compound  symmetry  method  result
TiV3  Fm-3m  r²SCAN  C_abs/V of a small sphere in water (400–700 nm) 12 μm²/μm³; C_abs/V of a small sphere in water (700–1350 nm) 5.3 μm²/μm³
KZn₂(HPO₄)(PO₄)  No. 2  r²SCAN  elastic stiffness C24 5.8 GPa; elastic stiffness C25 -1.7 GPa; elastic stiffness C26 5.8 GPa; elastic stiffness C34 2.2 GPa; elastic stiffness C35 3.5 GPa; elastic stiffness C36 0.9 GPa
Ag2SnTe2S  Cc  HSEsol  computed band-gap energy 0.33 eV
HfSiTe₄  No. 36  r2SCAN+rVV10  elastic stiffness C44 22.4 GPa; elastic stiffness C55 25.0 GPa; elastic stiffness C66 14.6 GPa